[SevenNet-0 (machine-learned potential)] NaFe4BiO8 [R3m] (remark: not the ground state): unit-cell volume (hexagonal axes) = 524.3 Å³, number of formula units Z = 3, volume per atom = 12.48 Å³
[PBEsol] LuScFe4O8 [C2/m] (remark: not the ground state): unit-cell volume (28 atoms) = 326.0 Å³, volume per atom = 11.64 Å³
[PET-OMat-S (machine-learned potential)] TlInS2-III: unit-cell volume = 198.3 Å³, number of formula units Z = 2
[r2SCAN+SOC] Mo3Pb [Pm-3n]: unit-cell volume (Z = 2) = 136.4 Å³
[HSE06] Na8Tl7PbNi8F48 [P312]: unit-cell volume = 1033 Å³, number of formula units Z = 1, volume per atom = 14.35 Å³
[r²SCAN] LiIr3O8 [Cmmm]: unit-cell volume = 250.1 Å³, number of atoms in the cell = 24
[PBEsol] Cs2K3NaH4F2 [C2]: unit-cell volume = 546.4 Å³, number of formula units Z = 2, volume per atom = 22.77 Å³
[r2SCAN+rVV10] α-Sr2VO4: unit-cell volume = 181.2 Å³, number of atoms in the cell = 14
[PBEsol] CoFe [Imma]: unit-cell volume (Z = 4) = 87.52 Å³, volume per atom = 10.94 Å³
[r2SCAN+rVV10] SiGeO4 [I4_1md]: unit-cell volume = 203.8 Å³, number of atoms in the cell = 24
[r²SCAN] Pd2ZrGa [Fm-3m]: unit-cell volume = 264.5 Å³, number of atoms in the cell = 16
[RPBE] layered LiVO2 [R-3m]: unit-cell volume (hexagonal axes, Z = 3) = 110.0 Å³, volume per atom = 9.170 Å³